First-principles data

1. orthorhombic TlBa2F8 (Imm2): r2SCAN meta-GGA magnetic moment per atom 0.1 μB per atom
2. rhombohedral K3SbTe3Se (R3m): r2SCAN+rVV10 magnetic moment per atom 0.0 μB per atom